DFT results

Calculations on F-43m cadmium sulfide (110) on I-42d copper gallium telluride (110) with r2SCAN+rVV10 with HSE06 band edges (remark: this method missed its lab check) yield a barrier height for electrons going from CuGaTe2 to CdS of -0.68 eV.

With r2SCAN+rVV10, we obtain for F-43m indium arsenide (100) on F-43m indium phosphide (100), fit 2 (remark: this method missed its lab check) a barrier height for electrons going from InP to InAs of -0.70 eV. As measured, the interface of InP with InAs has a conduction band offset of 0.5 eV (InP's edge is the higher).

Calculations on Pn-3m cuprous oxide (110) on Fm-3m lead selenide (110) with r2SCAN+rVV10 with HSE06 band edges yield a barrier height for electrons going from PbSe to Cu2O of 1.45 eV.

With r2SCAN+rVV10 with dielectric-dependent hybrid r2SCAN band edges, we obtain for F-43m aluminum phosphide (110) on Fd-3m germanium(110) (remark: this method missed its lab check) a barrier height for electrons going from Ge to AlP of -0.08 eV.

Calculations on F-43m CdS(110) on I-42d CuAlTe2(110) with r2SCAN+rVV10 (remark: this method missed its lab check) yield a barrier height for electrons going from CuAlTe2 to CdS of -1.63 eV.